r2SCAN+U predicts that rubidium manganese oxide (Rb2MnO3) in Cmcm, #63 has a quadrupole coupling size (Mn) of 41.1 MHz and a highest NQR line (Mn) of 12.2 MHz.